DFT results

Formula; Space group; Case; Method; Result; expt.
CaMgCd; P4/nmm, No. 129; -; PBEsol; "ρ 3.67 g/cm³; total DOS at the Fermi energy 0.59 per eV per atom"; -
Eu2HfO4; P21/c, No. 14; -; r²SCAN; "ρ 8.65 g/cm³; energy relative to competing phases 32 meV/atom; cohesive energy 6.57 eV per atom"; -
Mo2Si3; I4/mmm, No. 139; -; r2SCAN+rVV10; "ρ 6.78 g/cm³; energy relative to competing phases 198 meV/atom; cohesive energy 5.57 eV per atom; total DOS at the Fermi energy 0.67 per eV per atom"; -
BaZrSiO5; C2/c, No. 15; -; r²SCAN; "ρ 4.86 g/cm³; energy relative to competing phases 45 meV/atom; cohesive energy 6.71 eV per atom"; -
K2MgI4; I4/mmm; -; r²SCAN; "ρ 3.436 g/cm³; mean nearest-neighbour distance 3.065 angstrom; a 5.786 angstrom; lattice constant c 17.61 angstrom; I-site bond distance averaged over the first neighbor shell 2.897 angstrom"; -
oxovanadium(V) phosphate; P4/nmm, No. 129; -; r2SCAN+rVV10; "ρ 3.38 g/cm³; energy relative to competing phases 21 meV/atom; cohesive energy 5.70 eV per atom"; -
ZrNiSb; Pnma, No. 62; -; r²SCAN; "ρ 8.45 g/cm³; energy relative to competing phases 42 meV/atom; cohesive energy 4.98 eV per atom; total DOS at the Fermi energy 0.48 per eV per atom"; -
NiO2; R-3m; -; r2SCAN+rVV10; "ρ 5.17 g/cm³; cohesive energy 4.46 eV per atom"; -
Fe2GaO4; Imma, No. 74; -; r2SCAN+U; "ρ 5.48 g/cm³; energy relative to competing phases 15 meV/atom"; -
Sc3BSb; Pm-3m, No. 221; -; r²SCAN; "ρ 4.48 g/cm³; energy relative to competing phases 59 meV/atom; cohesive energy 4.92 eV per atom; total DOS at the Fermi energy 0.51 per eV per atom"; -
C15 CaIr2; Fd-3m; -; r2SCAN+rVV10; "ρ 13.34 g/cm³; energy relative to competing phases 23 meV/atom; cohesive energy 6.29 eV per atom; total DOS at the Fermi energy 0.61 per eV per atom"; -
KVTcO5; C2/c, No. 15; -; r²SCAN; "ρ 4.07 g/cm³; cohesive energy 5.45 eV per atom"; -
Tl5S2I; P4/mbm, No. 127; -; r2SCAN+rVV10; "ρ 7.89 g/cm³; energy relative to competing phases 37 meV/atom; cohesive energy 2.88 eV per atom"; -
Pb2BiO2(AsO4); Cmc21, No. 36; -; r²SCAN; "ρ 7.98 g/cm³; energy relative to competing phases 8 meV/atom; cohesive energy 4.17 eV per atom"; -
lanthanum oxide bromide; Cmcm, No. 63; -; r2SCAN+D4; "ρ 5.19 g/cm³; energy relative to competing phases 33 meV/atom"; LaOBr (PbFCl type, P4/nmm): density 6.11 g/cm³ (X-ray density from lattice constants, X-ray diffraction)
Ca3Pb2Bi2O12; P-31c, No. 163; -; r2SCAN+rVV10; "ρ 7.01 g/cm³; energy relative to competing phases 25 meV/atom; cohesive energy 4.53 eV per atom"; -
lithium nickel dioxide; I41/a, No. 88; -; r2SCAN+U; "ρ 4.84 g/cm³; energy relative to competing phases 4 meV/atom"; LiNiO2 (R-3m): density 4.78 g/cm³
L12 hafnium trialuminide; -; -; r²SCAN; "ρ 6.43 g/cm³; energy relative to competing phases 30 meV/atom; cohesive energy 4.69 eV per atom; total DOS at the Fermi energy 0.41 per eV per atom"; HfAl3 (I4/mmm): density 6.31 g/cm³ (X-ray)
V2FeB4; Immm, No. 71; no spin; PBE; "ρ 5.72 g/cm³; cohesive energy 6.31 eV per atom; total DOS at the Fermi energy 0.60 per eV per atom"; -
strontium digermanide; P42/mmc, No. 131; -; r²SCAN; "ρ 5.04 g/cm³; energy relative to competing phases 62 meV/atom; cohesive energy 3.69 eV per atom; total DOS at the Fermi energy 0.28 per eV per atom"; -
LaRuGe; P4/nmm, No. 129; -; r²SCAN; "ρ 7.79 g/cm³; energy relative to competing phases -23 meV/atom; cohesive energy 5.45 eV per atom; total DOS at the Fermi energy 0.81 per eV per atom"; -
Li3P2O2N3; P21, No. 4; -; r²SCAN; "ρ 2.75 g/cm³; energy relative to competing phases 6 meV/atom; cohesive energy 4.77 eV per atom"; -
Sc2NbB6; P6/mmm, No. 191; -; r²SCAN; "ρ 4.75 g/cm³; cohesive energy 6.69 eV per atom; total DOS at the Fermi energy 0.178 per eV per atom"; -
La3FeO5; C2/m; -; r2SCAN+U; "ρ 5.83 g/cm³; energy relative to competing phases 199 meV/atom; total DOS at the Fermi energy 0.02 per eV per atom"; -
CuMgGa4S8; P1, No. 1; -; PBEsol; "ρ 3.56 g/cm³; total DOS at the Fermi energy 0.38 per eV per atom"; -
Li2HgSc2Te5; P3m1, No. 156; -; r2SCAN+rVV10; "ρ 5.71 g/cm³; energy relative to competing phases 47 meV/atom; cohesive energy 3.59 eV per atom"; -
NaLuS2; R-3m; -; r²SCAN; "ρ 5.04 g/cm³; energy relative to competing phases -175 meV/atom; cohesive energy 4.93 eV per atom"; -
CrSeCl; Pmmn; -; r2SCAN+rVV10; "ρ 4.31 g/cm³; energy relative to competing phases 21 meV/atom; cohesive energy 3.75 eV per atom"; -
BaVO3; Pm-3m, No. 221; -; r2SCAN+U; "ρ 6.42 g/cm³; energy relative to competing phases 88 meV/atom; total DOS at the Fermi energy 0.30 per eV per atom"; -
Te4Se5; P1, No. 1; -; PBE; "ρ 5.281 g/cm³; mean nearest-neighbour distance 2.586 angstrom; a 7.007 angstrom; cell length b 7.066 angstrom; lattice constant c 7.109 angstrom; mean Te–neighbor distance (2 nearest neighbors) 2.639 angstrom"; -
Ag2ScO2; P-3m1, No. 164; -; r²SCAN; "ρ 6.63 g/cm³; energy relative to competing phases 72 meV/atom; cohesive energy 5.02 eV per atom; total DOS at the Fermi energy 0.10 per eV per atom"; -
ordered CdTe0.75Se0.25; P-43m, No. 215; -; PBEsol; "ρ 5.793 g/cm³; mean nearest-neighbour distance 2.721 angstrom; a 6.393 angstrom; mean Te–neighbor distance (4 nearest neighbors) 2.802 angstrom; mean Se–neighbor distance (4 nearest neighbors) 2.672 angstrom"; -